{"compound": "LaNi2Zn10", "space_group": "Fmmm", "method": "r2SCAN meta-GGA", "unit-cell volume [Å³]": 783.1, "number of atoms in the cell": 52, "volume per atom [Å³]": 15.06}